{"formula": "Ag(111) on top of Si-terminated Mo₃Si(110) (A15 structure)", "xc": "r2SCAN+rVV10", "work of separation W_sep [J/m^2]": 2.36, "work of adhesion (capped at twice the metal surface energy) [J/m^2]": 2.36, "angle of contact [deg]": 25, "interlayer distance at the interface [Å]": 1.97}
{"formula": "I4/mmm Sr4As2O(001) on Fm-3m NaF(100)", "xc": "r2SCAN+rVV10", "work of separation W_sep [J/m^2]": 0.46, "smallest cross-interface atomic separation [Å]": 2.53, "interface dipole [eV]": 1.03}
{"formula": "Pnma Bi2S3(100) on Fd-3m Si(110), fit 4", "xc": "r2SCAN+rVV10", "work of separation W_sep [J/m^2]": 1.26, "smallest cross-interface atomic separation [Å]": 2.17, "interface dipole [eV]": -0.691}
{"formula": "GeO₂(100) (P4₂/mnm)/Sr₂ZnN₂(001) (I4/mmm)", "xc": "r2SCAN+rVV10", "work of separation W_sep [J/m^2]": 0.88, "smallest cross-interface atomic separation [Å]": 2.57, "interface dipole [eV]": 3.37}
{"formula": "ScAlN₂(010) (Pmc2₁) [wurtzite (10-10)]/CsCl(110) (Pm3̄m)", "xc": "r2SCAN+rVV10", "work of separation W_sep [J/m^2]": 0.58, "smallest cross-interface atomic separation [Å]": 2.72, "interface dipole [eV]": 2.31}
{"formula": "I-42m V3S(100) on P-6m2 WC(10-10)", "xc": "r2SCAN+rVV10", "work of separation W_sep [J/m^2]": 4.62, "smallest cross-interface atomic separation [Å]": 1.81, "contact potential Vc [eV]": -1.67}
{"formula": "MoP(101̄0) (P6̄m2)/Mg₃BN₃(101̄0) (P6₃/mmc)", "xc": "r2SCAN+rVV10", "remark": "this method failed a lab check: work of separation", "work of separation W_sep [J/m^2]": 1.28}
{"formula": "Fm-3m KF(100) on P4/nmm CaHI(001)", "xc": "r2SCAN+rVV10", "work of separation W_sep [J/m^2]": 0.172, "smallest cross-interface atomic separation [Å]": 3.59, "interface dipole [eV]": -0.364}
{"formula": "TbTe(100) (Fm3̄m)/GdInO₃(101̄0) (P6₃cm)", "xc": "r2SCAN+rVV10", "remark": "this method failed a lab check: work of separation", "work of separation W_sep [J/m^2]": 2.55}
{"formula": "P6/mmm ScB2(11-20) on P6/mmm BaAg5(11-21)", "xc": "r2SCAN+rVV10", "work of separation W_sep [J/m^2]": 2.17, "smallest cross-interface atomic separation [Å]": 2.23, "contact potential Vc [eV]": 0.451}
{"formula": "IrO₂(100) (P4₂/mnm)/Mo(110) (Im3̄m), fit 2", "xc": "r2SCAN+rVV10", "work of separation W_sep [J/m^2]": 5.10, "smallest cross-interface atomic separation [Å]": 2.03, "contact potential Vc [eV]": 1.47}
{"formula": "Fm-3m Ag(100) on Pa-3 CuS2(100)", "xc": "r2SCAN+rVV10", "work of separation W_sep [J/m^2]": 1.20, "smallest cross-interface atomic separation [Å]": 2.57, "contact potential Vc [eV]": -0.97}